Simulation summary

tetragonal CaMg6ZnO8 (space group P4/mmm, no. 123) by r²SCAN → electron DOS effective mass 0.36 m0, conduction band effective density of states N_c at 300 K 5.5e+18 cm^-3, energy separation to the next conduction band 2.50 eV, valence-band hole effective mass 0.93 m0, hole DOS effective mass 2.1 m0, effective DOS N_v (T = 300 K) 7.7e+19 cm^-3